Computed values

Crystal  Space group  Functional  ħω_p [eV]  r.m.s. Fermi speed [×10⁵ m/s]  ρλ [×10⁻¹⁶ Ω m²]  Lowest free-carrier plasma energy [eV]  Maximum Drude plasma frequency [eV]  Best-axis ρλ [×10⁻¹⁶ Ω m²]
tetragonal Hf₃Pd₄In  P4/mmm  DFT-r2SCAN  4.35  4.34  12.1  4.01  4.96  9.30
monoclinic Rh₅B₂  C2/c  DFT-r2SCAN  2.69  1.82  13.6  2.49  2.94  11.8
tetragonal Sc₂HfPt₉  P4/mmm  DFT-r2SCAN  4.09  4.35  15.0  4.06  4.11  14.6
Sc2Co3Cu  R-3m  DFT-r2SCAN  3.75  3.71  13.9  3.72  3.79  13.7
tetragonal La₂Ni₃Ga₄Al  P4̄m2  DFT-r2SCAN  3.91  4.20  14.3  2.46  4.46  11.0
monoclinic NiTiSnSe₃  P2₁/m  r²SCAN+rVV10  0.60  1.61  240  0.25  0.83  138
orthorhombic V₆Mo₅Al  Immm  DFT-r2SCAN  4.11  3.65  11.5  3.84  4.26  10.3
Ni8Zn  I4/mmm  DFT-r2SCAN  5.63  3.47  7.84  5.52  5.68  7.83